DFT results

Formula, Space group, Theory, Result
orthorhombic TiVGe2Si2, F222, GGA-PBEsol, volume of the unit cell (24 atoms) 336.5 Å³
rhombohedral AuScSe2, R3m, PET-OMAD-S (machine-learned potential), "volume of the unit cell (hexagonal axes, Z = 3) 272.7 Å³"
tetragonal TiHgCu2Se4, I-42m, PET-OMat-S (machine-learned potential), conventional cell volume (Z = 2) 384.3 Å³
cubic PbInPtCd, F-43m, GGA-PBEsol, cell volume (Z = 4) 341.6 Å³; volume per atom 21.35 Å³
orthorhombic RbBe4B3O9, Pnma, r²SCAN, unit cell volume (68 atoms) 708.6 Å³
hexagonal AlLiPBr, P6_3mc, MACE-MPA-0 (machine-learned potential), volume of the conventional unit cell (8 atoms) 208.0 Å³
monoclinic Sb2O5, C2/c, RPBE, conventional cell volume (Z = 4) 349.7 Å³
tetragonal SnPt5Mg, P4/mmm, HSE, unit-cell volume (Z = 1) 118.1 Å³
Na3Si17, Fd-3m, revPBE, unit cell volume (160 atoms) 3277 Å³
orthorhombic InAg2BaGe, Imm2, r²SCAN, conventional cell volume (10 atoms) 249.1 Å³; volume per atom 24.91 Å³
tetragonal Pt5Ag4, I4/mmm, mBEEF, unit cell volume (Z = 2) 282.0 Å³; volume per atom 15.66 Å³
CuInTe2, I-42d, r²SCAN, conventional cell volume 487.2 Å³; number of atoms in the cell 16; volume per atom 30.45 Å³
tetragonal Al4Ga2PtLa, P4/mmm, PBEsol+SOC, unit cell volume 148.7 Å³; number of atoms in the cell 8
hexagonal Cu2Y2Te, P-6m2, DFT-LDA, unit cell volume (5 atoms) 107.9 Å³
TbBeCl5, C2/c, r2SCAN+rVV10, cell volume 758.0 Å³; number of atoms in the cell 28
trigonal ScGe2SbSe5, P3m1, rev-vdW-DF2, cell volume (Z = 1) 217.1 Å³